DFT results

r2SCAN + spin-orbit coupling run on Sr2SnSe4 (space group Ama2) finished: r2SCAN gap with SOC = 2.37 eV
r2SCAN + spin-orbit coupling run on VNCl4 (space group P-1, triclinic) finished: r2SCAN gap with SOC = 1.44 eV